r2SCAN+rVV10 with HSE06 band edges run on cubic BeS (110) on top of cubic KZnF3 (110) finished: band offset VBM(film) − VBM(substrate) = 2.54 eV, band offset CBM(film) − CBM(substrate) = 0.24 eV
r2SCAN+rVV10 with HSE06 band edges run on cubic NaBr (110) on top of spinel Mg2GeO4 (110) finished: band offset VBM(film) − VBM(substrate) = 0.717 eV, band offset CBM(film) − CBM(substrate) = 0.806 eV
r2SCAN+rVV10 with HSE06 band edges run on β-FeSi2 (110) on top of cubic PbSe (111) finished: band offset VBM(film) − VBM(substrate) = -0.24 eV
r2SCAN+rVV10 with HSE06 band edges run on monoclinic Ga4GeO8 (20-1) on top of rhombohedral CaPtF6 (12-32), fit 2 finished: band offset VBM(film) − VBM(substrate) = 0.405 eV, band offset CBM(film) − CBM(substrate) = 0.00680 eV
r2SCAN+rVV10 with HSE06 band edges run on Fm-3m PbSe(110) on Pnma GdAlO3(100), fit 2 (remark: 4f levels left out) finished: band offset VBM(film) − VBM(substrate) = 3.19 eV, band offset CBM(film) − CBM(substrate) = -3.33 eV
r2SCAN+rVV10 with HSE06 band edges run on cubic BAs (110) on top of orthorhombic Sr3P4 (100) finished: band offset VBM(film) − VBM(substrate) = 0.14 eV, band offset CBM(film) − CBM(substrate) = 0.39 eV
r2SCAN+rVV10 with HSE06 band edges run on cubic Si (110) on top of orthorhombic BaSiN2 (010) finished: band offset VBM(film) − VBM(substrate) = -0.0628 eV, band offset CBM(film) − CBM(substrate) = -3.08 eV
r2SCAN+rVV10 with HSE06 band edges run on perovskite YScO3 (001) on top of rhombohedral CaCN2 (11-20) finished: band offset VBM(film) − VBM(substrate) = -0.479 eV, band offset CBM(film) − CBM(substrate) = 0.970 eV
HSE06 run on tetragonal CdSnP2 (110) on top of chalcopyrite CuAlTe2 (110), fit 3 (remark: this method missed its lab check) finished: band offset VBM(film) − VBM(substrate) = -0.35 eV, band offset CBM(film) − CBM(substrate) = -1.26 eV
r2SCAN+rVV10 with HSE06 band edges run on NaCl-type NaH (100) on top of orthorhombic AlGaN2 (100) [wurtzite (11-20)] finished: band offset VBM(film) − VBM(substrate) = -1.64 eV, band offset CBM(film) − CBM(substrate) = -1.13 eV
r2SCAN+rVV10 with HSE06 band edges run on Pmn21 Cu2CdSiSe4(010) on Cmcm BaZnOS(001) finished: band offset VBM(film) − VBM(substrate) = -0.08 eV, band offset CBM(film) − CBM(substrate) = -1.88 eV
r2SCAN+rVV10 with HSE06 band edges run on tetragonal SnO2 (100) on top of orthorhombic Cs2P3 (001) finished: band offset VBM(film) − VBM(substrate) = -2.97 eV, band offset CBM(film) − CBM(substrate) = -1.51 eV
r2SCAN+rVV10 with HSE06 band edges run on cubic SrTiO3 (100) on top of rock-salt KF (100) finished: band offset VBM(film) − VBM(substrate) = 3.11 eV, band offset CBM(film) − CBM(substrate) = -1.95 eV
r2SCAN+rVV10 with HSE06 band edges run on I41/amd Mg2NF(001) on P-4m2 AlGaAs2(100) [zincblende (110)] finished: band offset VBM(film) − VBM(substrate) = -0.713 eV, band offset CBM(film) − CBM(substrate) = 1.21 eV
r2SCAN+rVV10 with HSE06 band edges run on cubic BN (110) on top of cubic Cs2PtCl6 (110) finished: band offset VBM(film) − VBM(substrate) = 0.49 eV, band offset CBM(film) − CBM(substrate) = 3.13 eV
r2SCAN+rVV10 with HSE06 band edges run on cubic GaSb (110) on top of sulvanite-type Cu3TaTe4 (110) finished: band offset VBM(film) − VBM(substrate) = 0.48 eV, band offset CBM(film) − CBM(substrate) = -0.54 eV
r2SCAN+rVV10 with HSE06 band edges run on hexagonal GaS (0001) on top of TiO2 (100) [P42/mnm] finished: band offset VBM(film) − VBM(substrate) = 2.29 eV, band offset CBM(film) − CBM(substrate) = 1.19 eV
r2SCAN+rVV10 with HSE06 band edges run on P4/nmm BiOI(001) on F-43m ZnS(110) finished: band offset VBM(film) − VBM(substrate) = -0.0715 eV, band offset CBM(film) − CBM(substrate) = -1.46 eV
r2SCAN+rVV10 with HSE06 band edges run on tetragonal MgF2 (110) on top of cubic InSb (110) finished: band offset VBM(film) − VBM(substrate) = -6.32 eV
r2SCAN+rVV10 with HSE06 band edges run on tetragonal Bi2O2Te (101) on top of hexagonal WSe2 (0001), fit 2 finished: band offset VBM(film) − VBM(substrate) = 0.568 eV, band offset CBM(film) − CBM(substrate) = -0.646 eV
r2SCAN+rVV10 with HSE06 band edges run on tetragonal GeO2 (100) on top of orthorhombic GdAlO3 (100) (remark: 4f levels left out) finished: band offset VBM(film) − VBM(substrate) = -0.178 eV, band offset CBM(film) − CBM(substrate) = -3.26 eV
HSE06 run on F-43m BeTe(110) on I-42d ZnSnAs2(110), fit 4 (remark: this method missed its lab check) finished: band offset VBM(film) − VBM(substrate) = -0.44 eV, band offset CBM(film) − CBM(substrate) = 1.28 eV
r2SCAN+rVV10 with HSE06 band edges run on orthorhombic Si2CN4 (100) on top of cubic InAs (110) finished: band offset VBM(film) − VBM(substrate) = -1.70 eV, band offset CBM(film) − CBM(substrate) = 3.78 eV
r2SCAN+rVV10 with HSE06 band edges run on cubic BaF2 (111) on top of β-ZrMo2O8 (20-1) finished: band offset VBM(film) − VBM(substrate) = -1.69 eV, band offset CBM(film) − CBM(substrate) = 2.82 eV
r2SCAN+rVV10 with HSE06 band edges run on cubic HfO2 (111) on top of rhombohedral InSe (0001) finished: band offset VBM(film) − VBM(substrate) = -2.27 eV, band offset CBM(film) − CBM(substrate) = 2.04 eV
r2SCAN+rVV10 with HSE06 band edges run on pyrochlore Gd2Sn2O7 (110) on top of cubic MgTe2 (110) (remark: 4f levels left out) finished: band offset VBM(film) − VBM(substrate) = -1.88 eV, band offset CBM(film) − CBM(substrate) = 0.93 eV
r2SCAN+rVV10 with HSE06 band edges run on rhombohedral Ba2NF (10-14) on top of α-Nd2S3 (100) (remark: 4f levels left out) finished: band offset VBM(film) − VBM(substrate) = 0.97 eV, band offset CBM(film) − CBM(substrate) = 1.38 eV
r2SCAN+rVV10 with HSE06 band edges run on hexagonal AlN (10-10) on top of orthorhombic SiSe2 (010) finished: band offset VBM(film) − VBM(substrate) = 0.270 eV, band offset CBM(film) − CBM(substrate) = 3.26 eV
r2SCAN+rVV10 with HSE06 band edges run on cubic InP (110) on top of cubic Y2Ti2O7 (110) finished: band offset VBM(film) − VBM(substrate) = 2.89 eV, band offset CBM(film) − CBM(substrate) = -0.228 eV
r2SCAN+rVV10 with HSE06 band edges run on defect chalcopyrite ZnIn2Se4 (100) on top of tetragonal Cu2CdSnS4 (001) finished: band offset VBM(film) − VBM(substrate) = -1.65 eV, band offset CBM(film) − CBM(substrate) = -0.903 eV
r2SCAN+rVV10 with HSE06 band edges run on Amm2 SrNb6O16(010) on I4/mmm BaO2(001) finished: band offset VBM(film) − VBM(substrate) = -1.39 eV, band offset CBM(film) − CBM(substrate) = -2.11 eV
r2SCAN+rVV10 with HSE06 band edges run on I4/mmm Sr4P2O(101) on Pnma SnSe(100) finished: band offset VBM(film) − VBM(substrate) = -0.0961 eV, band offset CBM(film) − CBM(substrate) = 0.827 eV